| Compound | Space group | Case | Method | Remark | ΔH<sub>f</sub> [eV/atom] | experiment |
|---|---|---|---|---|---|---|
| tetragonal Co<sub>2</sub>RuAl<sub>2</sub>Te | P4/nmm, tetragonal | - | DFT (r2SCAN) | - | -0.31 | - |
| tetragonal HfZrGe | P4/nmm, tetragonal | - | DFT (r2SCAN) | - | -0.64 | - |
| LiMgPdSn | F-43m | - | DFT (r2SCAN) | - | -0.59 | - |
| orthorhombic FeTaO<sub>4</sub> | Cmmm, orthorhombic | - | r2SCAN+U | - | -2.56 | - |
| monoclinic C<sub>13</sub>H<sub>18</sub>N<sub>2</sub>O | P2<sub>1</sub>, monoclinic | - | r2SCAN+rVV10 | - | -0.14 | - |
| monoclinic TlSeO<sub>3</sub>F | P2<sub>1</sub>/m, monoclinic | - | DFT (LDA) | doubtful: it includes the strain energy of another functional's geometry | -1.20 | - |
| Co2PdPtNi8 | C2/m | - | hybrid DFT (HSE06) | - | -0.23 | - |
| orthorhombic NdScO<sub>3</sub> | Pnma, orthorhombic | - | DFT (PBEsol) | - | -3.55 | - |
| monoclinic Ag<sub>4</sub>P<sub>2</sub>S<sub>7</sub> | C2/c, monoclinic | - | DFT (r2SCAN) | - | -0.26 | - |
| Na3BiSe3 | Pnma | - | r2SCAN+rVV10 | - | -0.96 | - |
| Rb2AuBr | P4/mmm | - | hybrid DFT (HSE06) | - | -1.04 | - |
| CsTlIn2ICl3 | P1 | P1 order with 45% unlike pairs | PET-MAD-S 1.6 (machine-learned potential) | - | -1.26 | - |
| tetragonal Ca<sub>2</sub>Pt<sub>4</sub>AgSb<sub>3</sub> | P-4m2, tetragonal | - | DFT (r2SCAN) | - | -0.72 | - |
| orthorhombic BiAuO<sub>3</sub> | Cmcm, orthorhombic | - | DFT (r2SCAN) | - | -0.65 | - |
| MgNb2S4 | Pnnm | - | hybrid DFT (HSE06) | - | -1.42 | - |
| orthorhombic CsGdHgSe<sub>3</sub> | Cmcm, orthorhombic | - | rVV10 | - | -1.24 | - |
| Ti2AgCu3 | P3m1 | - | MACE-MPA-0 (machine-learned potential) | - | 0.11 | - |
| orthorhombic ordered HfSn<sub>0.5</sub>Si<sub>0.5</sub>O<sub>4</sub> | Cmm2, orthorhombic | - | DFT (PBEsol) | - | -2.78 | - |
| hexagonal TaPbSe<sub>2</sub> | P6<sub>3</sub>/mmc, hexagonal | - | DFT (r2SCAN) | - | -0.77 | - |
| tetragonal Co<sub>6</sub>IrPt | P4/mmm, tetragonal | - | DFT (r2SCAN) | - | -0.05 | - |
| tetragonal Ba<sub>5</sub>MgAg<sub>4</sub> | P4/mmm, tetragonal | - | DFT (r2SCAN) | - | -0.19 | - |
| tetragonal W<sub>4</sub>C<sub>3</sub> | I4/mmm, tetragonal | - | MACE-MPA-0 (machine-learned potential) | - | 0.11 | - |
| hexagonal UO<sub>3</sub> | P6/mmm, hexagonal | - | r2SCAN+rVV10 | - | -3.10 | UO3 (orthorhombic): formation enthalpy = -1219 kJ/mol (298 K) |
| rhombohedral ordered Hf<sub>0.5</sub>Ti<sub>0.5</sub>N | R-3m, rhombohedral | - | DFT (r2SCAN) | - | -1.89 | - |
| tetragonal Ni<sub>5</sub>GeP | P4/mmm, tetragonal | - | DFT (r2SCAN) | - | -0.39 | - |
| monoclinic ZrSnTe<sub>3</sub> | C2/m, monoclinic | - | hybrid DFT (HSE06) | - | -0.67 | - |
| orthorhombic Cu<sub>5</sub>Se<sub>3</sub> | Pmmn, orthorhombic | - | r2SCAN+rVV10 | - | -0.12 | - |
| orthorhombic TiZnAl | Imma, orthorhombic | - | DFT (r2SCAN) | - | -0.37 | - |
| Cs4BeSb2 | R-3m | - | PET-OMat-S+D3(BJ) (machine-learned potential) | - | -0.32 | - |
| monoclinic AuSbO<sub>2</sub> | Cc, monoclinic | - | r2SCAN+rVV10 | - | -1.08 | - |
| NbNiPt | Pmmn | 2 + 2 superlattice | SevenNet-0 (machine-learned potential) | - | -0.46 | - |
| tetragonal Pt<sub>4</sub>Rh | I4/m, tetragonal | - | optPBE-vdW | - | -0.01 | - |